First-principles data

[PBEsol] CdZn₂SeTe₂ (No. 119): lowest optical phonon at the zone centre (negative if imaginary) = 39.68 cm⁻¹
[PBEsol] B6P (R-3m), +2.4% biaxial strain in the (0001) plane: lowest optical phonon at the zone centre (negative if imaginary) = 320.6 cm⁻¹, mean lattice thermal conductivity at 300 K = 155.8 W/(m K), lattice thermal conductivity across the c axis at 300 K = 159.3 W/(m K), lattice thermal conductivity along the c axis at 300 K = 148.8 W/(m K), mean lattice thermal conductivity at 300 K with a single isotope of each element = 172.2 W/(m K) [measured: unstrained B6P (rhombohedral, R-3m): thermal conductivity = 0.38 W/(cm K)]
[GFN1-xTB (tight binding)] TiN, under uniaxial strain of -1.2% in the [110] direction: lowest optical phonon at the zone centre (negative if imaginary) = 276.6 cm⁻¹
[vdW-DF2] ScInN2 (R-3m): lowest optical phonon at the zone centre (negative if imaginary) = 108.7 cm⁻¹
[PBEsol] LuVSe₄ (No. 141): lowest optical phonon at the zone centre (negative if imaginary) = -34.22 cm⁻¹
[PET-OMat-S+D3(BJ) (machine-learned potential)] Mg₂PI (No. 166): lowest optical phonon at the zone centre (negative if imaginary) = 36.51 cm⁻¹, mean lattice thermal conductivity at 300 K = 2.581 W/(m K), lattice thermal conductivity across the c axis at 300 K = 3.008 W/(m K), lattice thermal conductivity along the c axis at 300 K = 1.727 W/(m K), mean lattice thermal conductivity at 300 K with a single isotope of each element = 2.610 W/(m K)
[PBEsol] Sc₂InAlN₄ (No. 65): lowest optical phonon at the zone centre (negative if imaginary) = 136.9 cm⁻¹, mean lattice thermal conductivity at 300 K = 9.329 W/(m K), mean lattice thermal conductivity at 300 K with a single isotope of each element = 9.332 W/(m K)
[PBE] ordered W₀.₅Mo₀.₅Te₂, two-dimensional structure: lowest optical phonon at the zone centre (negative if imaginary) = 71.83 cm⁻¹